1. NbGeO4 in Cmmm, -2% biaxial strain in the (001) plane: PBEsol+DMFT Sommerfeld coefficient γ 5.748 mJ/(mol K²)
2. FeRuPtAl in No. 216: r2SCAN distance to the convex hull 6 meV per atom, cohesive energy 5.65 eV atom⁻¹, Fermi-level density of states 0.35 per eV per atom, bare electronic specific heat coefficient γ 3.32 mJ/(mol K²), crystal density 11.51 g/cc, formation energy per atom including spin-orbit coupling -0.584 eV atom⁻¹
3. NbCoZn2 in F-43m: r2SCAN distance to the convex hull 130 meV per atom, cohesive energy 3.59 eV atom⁻¹, Fermi-level density of states 0.10 per eV per atom, bare electronic specific heat coefficient γ 0.88 mJ/(mol K²), crystal density 8.60 g/cc
4. MgZr2Rh2 in No. 127: r2SCAN distance to the convex hull 28 meV per atom, cohesive energy 5.46 eV atom⁻¹, Fermi-level density of states 0.82 per eV per atom, bare electronic specific heat coefficient γ 9.65 mJ/(mol K²), crystal density 7.32 g/cc
5. Ti4Fe5Al in P4/mmm: PBEsol+DMFT Sommerfeld coefficient γ 10.71 mJ/(mol K²)
6. CsLiRu2O8 in No. 12: r2SCAN distance to the convex hull 42 meV per atom, cohesive energy 4.33 eV atom⁻¹, Fermi-level density of states 0.61 per eV per atom, bare electronic specific heat coefficient γ 17.2 mJ/(mol K²), crystal density 3.72 g/cc
7. CoPt4Ni in No. 123, uniaxially strained by +2.25% along [100]: PBEsol+DMFT Sommerfeld coefficient γ 70.98 mJ/(mol K²)
8. amorphous Zr50Nb29Ta21: r2SCAN (remark: a learned potential made the glass; some cells are partly ordered) DOS(E_F) 1.1 per eV per atom, noninteracting Sommerfeld coefficient 3.0 ×10⁻⁴ k_B/K per atom
9. Ba2TiPdO6 in No. 225: r2SCAN softest optical mode frequency at q = 0 (negative if unstable) 132.8 cm⁻¹, average linear thermal expansion coefficient at 300 K 10.94 ppm/°C, mode-averaged Grüneisen parameter at T = 300 K 2.107, Cp (300 K) 208.7 J/(mol K), S(298.15 K) 216.4 J/(mol K)
10. La7In in No. 225: r2SCAN distance to the convex hull 47 meV per atom, cohesive energy 3.89 eV atom⁻¹, Fermi-level density of states 1.20 per eV per atom, bare electronic specific heat coefficient γ 22.64 mJ/(mol K²), crystal density 6.61 g/cc
11. Ti2TaN3 in I4/mmm: r2SCAN softest optical mode frequency at q = 0 (negative if unstable) 110.0 cm⁻¹, average linear thermal expansion coefficient at 300 K 7.587 ppm/°C, mode-averaged Grüneisen parameter at T = 300 K 2.185, Cp (300 K) 118.56 J/(mol K), S(298.15 K) 121.86 J/(mol K)
12. amorphous In–Ge–Te (15 at.% In, 21 at.% Ge and 64 at.% Te): r2SCAN+rVV10 (remark: a learned potential made the glass) vibrational contribution to the entropy at 300 K 5.75 k_B per atom, ZPE 19.3 meV per atom